{"formula": "zinc-blende GaP", "case": "Al interstitial migration, q=+3", "xc": "r2SCAN", "3D migration barrier [eV]": 1.18}
{"formula": "rutile SnO₂", "case": "Mg interstitial migration, q=+2", "xc": "r2SCAN", "barrier to migration in the [0 0 1] direction [eV]": 0.32, "E_m (3D, upper bound) [eV]": 2.38}